Calculated properties

Task: estimate the r²SCAN+rVV10 result for Cs2AgTaS4 (Fddd, No. 70).
Answer: enthalpy of formation -1.25 eV atom⁻¹

Task: estimate the DFT (r2SCAN) result for 1T-TiSe2 (P-3m1, No. 164).
Answer: enthalpy of formation -1.30 eV atom⁻¹